DFT results

formula	space group	case	functional	result
BaAgScSe2S	Cmcm	-	HSE06 with spin–orbit coupling	Seebeck coefficient at zero doping and T = 900 K -42 μV K⁻¹
orthorhombic MgCu2SiSe4	No. 31	hydrogen interstitial defect, in the growth that favours it most	r2SCAN with HSE06 band edges	formation energy for EF in the middle of the band gap 1.72 eV
trigonal V2PdAgS4	No. 164	-	r2SCAN	elastic stiffness C11 122 GPa; elastic stiffness C12 12.3 GPa; elastic stiffness C13 52.1 GPa; elastic stiffness C33 362 GPa; elastic stiffness C44 19.3 GPa; elastic stiffness C14 0.1 GPa
orthorhombic Ga3LaSr	No. 63	-	anisotropic Eliashberg theory in r2SCAN	r2SCAN superconducting critical temperature from the anisotropic Eliashberg equations with any spin–orbit coupling (SOC) correction applied 1.0 K
orthorhombic VNiTe5	No. 63	-	r2SCAN+rVV10	absolute value of the spin moment μS at the V site (SOC included) 0.95 μ_B
monoclinic Ce2Rb5F12	No. 12	-	r2SCAN+U	Js 0.030 T; spin polarization at EF 100 %
C15 Laves phase Mg2Ce	No. 227	-	r2SCAN	real part of the dielectric function at 633 nm -11; imaginary relative permittivity (2nk) at 633 nm 14
orthorhombic Sn8PdLa4	No. 25	-	r2SCAN	average net Bader charge per La atom 1.43 e; average net Bader charge per Pd atom -1.01 e; average net Bader charge per Sn atom -0.59 e